Calculated properties

Calculations on the yttrium rhodium germanide Y3Rh2Ge2 (Pbcm) with r2SCAN yield a plasma energy ħω_p of 2.08 eV, an RMS Fermi velocity of 2.50 ×10⁵ m/s, a resistivity–mean free path product (ρλ) of 30.8 ×10⁻¹⁶ Ω m², a plasma frequency along the direction where it is lowest of 1.61 eV, a largest principal value of ω_p of 2.77 eV and an electrical resistivity times electron mean free path (ρ·λ) for transport along the best axis of 19.3 ×10⁻¹⁶ Ω m².